Computed values

formula & space group & system & method & surface electron affinity [eV] \\
\hline
O$_{8}$PbZr$_{3}$ & I$\bar{4}$2m & (1 1 4)-oriented surface, terminated by half a layer of O, with 2 O (out of 3 O) and PbZr beneath, from the bulk band edges & HSE06 & 4.9 \\